1. Na$_2$MnSnSTe$_3$ (Cm, monoclinic): PBEsol B$_0$ 23 GPa
2. ordered LaAl$_{0.25}$Ga$_{0.75}$ (Cm, monoclinic): MACE-MPA-0 (machine-learned potential) (remark: doubtful: the cell is unstable against strain in DFT) B$_0$ 36 GPa
3. Ba$_8$RuNb$_7$O$_{28}$ (P1, triclinic): r²SCAN B$_0$ 50 GPa
4. CaYSc$_2$S$_4$ (P2/m, monoclinic): r²SCAN B$_0$ 92 GPa
5. NbRh$_3$ (Pm$\bar{3}$m, cubic): r²SCAN B$_0$ 274 GPa
6. C$_{16}$H$_{18}$CuN$_4$O$_{12}$ (P$\bar{1}$, triclinic): r²SCAN+rVV10 B$_0$ 27 GPa
7. Nb$_4$ZnInC$_2$ (P$\bar{6}$m2, hexagonal): r²SCAN B$_0$ 169 GPa
8. Sr$_2$ZnPdO$_5$ (Cmc2$_1$, orthorhombic): r²SCAN B$_0$ 84 GPa